## PdPtZn2 (space group P4/mmm)
r²SCAN results
mass per unit volume: 12.79 g/cm³
energy above the convex hull of competing phases: 7 meV atom⁻¹
cohesive energy: 3.80 eV atom⁻¹
D(E_F): 0.21 per eV per atom